Calculated properties

| Formula | Space group | System | Theory | Remark | Result |
|---|---|---|---|---|---|
| Br<sub>4</sub>Cs<sub>2</sub>I<sub>2</sub>Ti | I4/mmm | - | r²SCAN+rVV10 shifted to the HSE06 gap | - | computed optical absorption onset relative to E<sub>g</sub> 0.14 eV; direct-transition absorption onset at α = 10 × 10⁴ cm⁻¹ 2.50 eV; direct optical absorption coefficient α at λ = 589 nm 0.00 per μm; ideal solar cell efficiency η (thickness L = 0.5 μm, direct absorption) 16.4 % |
| La<sub>2</sub>MgO<sub>12</sub>Sr<sub>2</sub>Ti<sub>3</sub> | P1 | holes | r²SCAN+SOC | - | S at carrier concentration 1e+18 cm⁻³ and T = 900 K 820 μV K⁻¹; S at carrier concentration 1e+19 cm⁻³ and T = 900 K 621 μV K⁻¹; S at carrier concentration 1e+20 cm⁻³ and T = 900 K 424 μV K⁻¹; S at carrier concentration 1e+21 cm⁻³ and T = 900 K 232 μV K⁻¹ |
| As<sub>2</sub>F<sub>14</sub>H<sub>2</sub>Zn | P-1 | - | r²SCAN+rVV10 shifted to the HSE06 gap | - | direct-transition absorption onset at α = 1 × 10⁴ cm⁻¹ 7.87 eV; computed optical absorption onset relative to E<sub>g</sub> 0.38 eV; direct-transition absorption onset at α = 10 × 10⁴ cm⁻¹ 8.51 eV; direct optical absorption coefficient α at λ = 589 nm 0.00 per μm; ideal solar cell efficiency η (thickness L = 0.5 μm, direct absorption) 0.0 % |
| Bi<sub>2</sub>NiRuZr<sub>2</sub> | I-42d | - | r2SCAN meta-GGA | - | maximum thickness-shear-mode (TSM) coupling coefficient k² 3.2 %; maximum effective transverse piezoelectric coefficient e<sub>31</sub>,f 0.87 C m⁻²; highest figure of merit for piezoelectric energy harvesting 3.0 GPa |
| As<sub>2</sub>Ga<sub>4</sub>InP<sub>3</sub> | R3m | ε_[11-20] = +0.5%, uniaxial | DFT (PBEsol) | without LO-TO splitting | highest optical phonon frequency at Γ 372 cm^-1 |
| Rh5Sn | C2/m | - | r2SCAN meta-GGA | - | interband part of Im ε(ω) at a photon energy of 0.5 eV 174; interband part of Im ε(ω) at a photon energy of 0.75 eV 103; interband part of Im ε(ω) at a photon energy of 1 eV 78; interband part of Im ε(ω) at a photon energy of 1.25 eV 55; interband part of Im ε(ω) at a photon energy of 1.5 eV 44; interband part of Im ε(ω) at a photon energy of 2 eV 27 |
| MoNiTi<sub>2</sub> | Fm-3m | - | r2SCAN meta-GGA | - | interband part of Im ε(ω) at a photon energy of 3 eV 26; interband part of Im ε(ω) at a photon energy of 5 eV 11 |
| Cr<sub>2</sub>S<sub>8</sub>TlV<sub>3</sub> | Cm | - | r²SCAN shifted to the HSE06 gap | - | computed optical absorption onset relative to E<sub>g</sub> 0.20 eV; direct-transition absorption onset at α = 10 × 10⁴ cm⁻¹ 1.89 eV; direct optical absorption coefficient α at λ = 589 nm 16 per μm; ideal solar cell efficiency η (thickness L = 0.5 μm, direct absorption) 23.4 % |
| CsK<sub>2</sub>O<sub>8</sub>P<sub>2</sub>Sc | P-3m1 | (0001) facet, terminated by a half-occupied layer of Cs, with O beneath | r2SCAN meta-GGA | - | shift of the outer Cs atoms toward the vacuum, relative to the slab midplane -0.04 Å |
| Ca<sub>2</sub>Mg<sub>3</sub>Pd<sub>2</sub> | C2/m | - | r2SCAN meta-GGA | - | occupation n_4d per Pd atom 9.7; E<sub>F</sub>-referenced center of mass of the occupied Pd 4d partial DOS -3.07 eV |
| FeC4PH12Br4 | F-43m | - | r²SCAN+rVV10 | - | energy above the hull (EAH) 0.0 meV/atom; atomisation energy per atom 3.73 eV atom⁻¹; ρ 2.36 g/cm^3 |
| double perovskite CaO<sub>6</sub>Sr<sub>2</sub>W | P2<sub>1</sub>/c | - | r2SCAN meta-GGA | - | conduction-band effective mass 1.10 m_e |